r2SCAN gives Y3SiS2 in Immm a volume of the conventional unit cell (Z = 2) of 271.4 Å³ and a volume per atom of 22.62 Å³. r2SCAN predicts that AcNbO4 in I41/a has a volume of the conventional unit cell (Z = 4) of 367.4 Å³ and a volume per atom of 15.31 Å³. PET-MAD-S 1.6 (machine-learned potential) gives CaB6 in Pm-3m a volume of the conventional unit cell (7 atoms) of 70.37 Å³. r2SCAN predicts that β-PbF2 has a volume of the conventional unit cell (12 atoms) of 207.4 Å³ and a volume per atom of 17.28 Å³. MS-B86bl predicts that SrCd5Se6 in C2/m has a volume of the conventional unit cell of 595.9 Å³ and a number of atoms in the cell of 24. r²SCAN+rVV10 gives AgHgAuS2 in P-1 a volume of the conventional unit cell (Z = 1) of 113.6 Å³. r²SCAN+D3(BJ) gives InAl3AsBi3 in Amm2 a volume of the conventional unit cell of 491.1 Å³ and a number of atoms in the cell of 16. r2SCAN predicts that LiAuTe in F-43m has a volume of the conventional unit cell (12 atoms) of 267.1 Å³. optB88-vdW gives cubic spinel Ge3N4 a volume of the conventional unit cell (Z = 8) of 583.5 Å³. PBEsol gives MnFe3Pt12 in Im-3m (remark: not the ground state) a volume of the conventional unit cell (Z = 2) of 461.3 Å³. HSE06+D3 predicts that MgTe in Fm-3m has a volume of the conventional unit cell of 204.1 Å³, a number of atoms in the cell of 8 and a volume per atom of 25.52 Å³. LDA predicts that ZrAs in R3m has a volume of the conventional unit cell (hexagonal axes, 12 atoms) of 232.7 Å³. LDA gives Cs2RbSn3I9 in P-3m1 a volume of the conventional unit cell of 663.9 Å³ and a number of formula units Z of 1. PBEsol gives TiHfSiGe in Pmm2 a volume of the conventional unit cell (8 atoms) of 130.3 Å³ and a volume per atom of 16.29 Å³. PET-OMat-S (machine-learned potential) gives CoPdSi2 in P4mm a volume of the conventional unit cell (4 atoms) of 51.48 Å³. PBEsol predicts that Cd2Zn3Se3Te2 in R3m has a volume of the conventional unit cell (hexagonal axes) of 806.9 Å³ and a number of atoms in the cell of 30.